Calculated properties

crystal  functional  remark  result  observed
wurtzite AlAs  r²SCAN  -  crystallographic density Dx 3.70 g/cm^3; decomposition energy (negative if stable) 6 meV/atom; atomisation energy per atom 3.85 eV/atom  AlAs (phase not stated): density = 3760 kg/m³ (4 K); AlAs (zincblende, F-43m): cohesive energy = 179 kcal/mol
amorphous Se-Ge-Te (36 at.% Ge and 19 at.% Te, balance Se)  r2SCAN+rVV10  a learned potential made the glass  dens. 4.699 g/cm^3; Young's modulus of elasticity 20.768 GPa; average CN 2.730; average nearest-neighbor bond length 2.471 Å; formation energy E_f -0.121 eV/atom  -